double perovskite NbLa2LiO6 by r²SCAN+U => κph,a (300 K, r2SCAN+U BTE) 2.17 W/(m K), b-axis κL at 300 K from the phonon BTE with r2SCAN+U 1.63 W/(m K), κL along c at 300 K (r2SCAN+U, phonon BTE) 2.18 W/(m K), r2SCAN+U Boltzmann-transport lattice thermal conductivity κl along the highest-κ direction at 300 K 2.27 W/(m K), phonon mean free path at 50% cumulative lattice thermal conductivity at 300 K (BTE, r2SCAN+U) 18.4 nm, average κL at 300 K without isotope scattering (r2SCAN+U, phonon BTE) 2.02 W/(m K)
Mo2MgLa4O12 (space group P-1, no. 2) by r²SCAN+U (remark: without scattering by spins) => κph,a (300 K, r2SCAN+U BTE) 2.54 W/(m K), b-axis κL at 300 K from the phonon BTE with r2SCAN+U 1.94 W/(m K), κL along c at 300 K (r2SCAN+U, phonon BTE) 2.61 W/(m K), r2SCAN+U Boltzmann-transport lattice thermal conductivity κl along the highest-κ direction at 300 K 2.65 W/(m K), average κL at 300 K without isotope scattering (r2SCAN+U, phonon BTE) 2.37 W/(m K)